{"compound": "O₅PTeTl", "space_group": "#2", "method": "DFT-r2SCAN", "phonon cutoff frequency [cm^-1]": 1162, "highest Γ-point LO phonon wavenumber [cm^-1]": 1162, "phonon band center [cm^-1]": 396, "ΘD from the first moment of the phonon DOS [K]": 760, "largest gap in the phonon spectrum [cm^-1]": 190, "vibrational zero-point energy [meV/atom]": 73.7}
{"compound": "Ag₂HgO₄Si", "space_group": "#42", "method": "DFT-HSE06", "calculated lowest direct bandgap [eV]": 1.51, "calculated band gap with SOC [eV]": 1.09, "calculated minimum direct band gap with spin-orbit coupling [eV]": 1.49}
{"compound": "orthorhombic O₅TiY₂", "space_group": "#62", "method": "DFT-r2SCAN", "remark": "or more", "maximum directional electron effective mass [m_e]": 50, "effective hole mass mh* along the direction of largest mass [m_e]": 50}
{"compound": "NiPd3Zn", "space_group": "C2/c", "method": "DFT-r2SCAN", "magnitude of CQ(Zn) [MHz]": 5.09, "Zn NQR frequency ν_NQR (highest line) [MHz]": 1.50}
{"compound": "Ba3Mn2TaO9", "space_group": "C2/m", "method": "r²SCAN+U", "Mn-site Vzz [×10²¹ V/m²]": -1.93, "(Vxx − Vyy)/Vzz at the Mn site": 0.02, "magnitude of CQ(Mn) [MHz]": 15.4, "Mn NQR frequency ν_NQR (highest line) [MHz]": 4.61, "Ta-site Vzz [×10²¹ V/m²]": -18.6, "(Vxx − Vyy)/Vzz at the Ta site": 0.06}
{"compound": "ZnTe₀.₂₅Se₀.₇₅–ZnSe₀.₈₇₅S₀.₁₂₅ heterointerface (substrate: ZnSe(110))", "method": "HSE06 with spin–orbit coupling", "conduction band offset (ZnSe0.875S0.125 relative to ZnTe0.25Se0.75) [eV]": -0.145, "valence band offset (ZnTe0.25Se0.75 relative to ZnSe0.875S0.125) [eV]": 0.536, "calculated band gap of ZnTe0.25Se0.75 [eV]": 1.952, "calculated band gap of ZnSe0.875S0.125 [eV]": 2.343}
{"compound": "BC₄LiN₄", "space_group": "#215", "method": "DFT-r2SCAN", "E_hull [meV/atom]": 442, "E_coh per atom [eV atom⁻¹]": 5.77, "D_calc [g cm⁻³]": 1.22, "measured": "density = 1.228 g/cm³ (cubic, calculated from X-ray cell)"}
{"compound": "CsS₂Sb", "space_group": "#14", "system": "hole carriers", "method": "r²SCAN with spin–orbit coupling", "thermopower S with 1e+18 carriers/cm³ at 300 K [μV/K]": 700, "thermopower S with 1e+19 carriers/cm³ at 300 K [μV/K]": 502, "thermopower S with 1e+20 carriers/cm³ at 300 K [μV/K]": 310, "thermopower S with 1e+21 carriers/cm³ at 300 K [μV/K]": 133}
{"compound": "Ag₂Cl₆HgPb", "space_group": "#146", "method": "r²SCAN+rVV10 shifted to the HSE06 gap", "refractive index extrapolated to infinite wavelength": 2.05, "electronic dielectric constant": 4.18, "real part of the complex refractive index at 589 nm": 2.12, "static electronic birefringence": 0.035, "birefringence (λ = 589 nm)": 0.044, "Abbe number": 16}
{"compound": "AuBa₂NRh", "space_group": "#123", "method": "r²SCAN+rVV10", "total DOS at the Fermi energy calculated with SOC [per eV per atom]": 0.40}
{"compound": "AuTiZn", "space_group": "#187", "method": "DFT-r2SCAN", "unscreened free-electron (Drude) plasma energy [eV]": 3.59, "position of the lowest plasmon resonance [eV]": 12.24, "localized surface plasmon resonance quality factor −ε1/ε2 at 633 nm": 0.11, "total solar absorptance of an opaque surface [%]": 42, "T_lum (film thickness 10 nm) [%]": 23, "average imaginary part of the interband relative permittivity (800–2500 nm)": 34}
{"compound": "Co₄CrGa₃", "space_group": "#123", "method": "DFT-r2SCAN", "ρλ figure of merit along the worst transport axis [×10⁻¹⁶ Ω m²]": 138}
{"compound": "tetragonal Cr₅Si₃", "method": "DFT-r2SCAN", "electronic density of states at the Fermi level N(EF) [per eV per atom]": 0.53}
{"compound": "ordered Mg₀.₅Zn₀.₅Se", "space_group": "#187", "system": "ε = +3% along [0001], all other strain components zero", "method": "DFT (LDA)", "remark": "without LO-TO splitting", "highest Γ-point phonon frequency [cm^-1]": 329}
{"compound": "AuCuInNi", "space_group": "#131", "method": "MACE-MPA-0 (machine-learned potential)", "enthalpy of formation [eV atom⁻¹]": -0.07}
{"compound": "CdZnO2", "space_group": "Pmn21", "system": "holes", "method": "HSE06 with spin–orbit coupling", "(S²σ/τ)_max at T = 300 K [×10¹⁰ W/(m K² s)]": 19, "(S²σ/τ)_max at T = 600 K [×10¹⁰ W/(m K² s)]": 48, "(S²σ/τ)_max at T = 900 K [×10¹⁰ W/(m K² s)]": 72}